Task: estimate the MACE-MPA-0 (machine-learned potential) result for W2Nb2CN3 [Amm2].
Answer: unit cell volume (Z = 2) 168.1 Å³ and volume per atom 10.50 Å³